Computed values

r2SCAN shifted to the HSE06 gap gives Ra₂Cu(OH)₆ in #14 a refractive index at long wavelengths of 1.70, an electronic permittivity of 2.89, a refractive index at 589 nm of 1.72, a birefringence at long wavelengths of 0.026, a birefringence at 589 nm of 0.030 and a Abbe number of 55.

r2SCAN + SOC gives francium yttrium manganese selenide (FrYMnSe₃) in #63 a magnetic anisotropy constant of 0.14 MJ/m³ and a magnetic anisotropy energy of 0.16 meV per magnetic atom.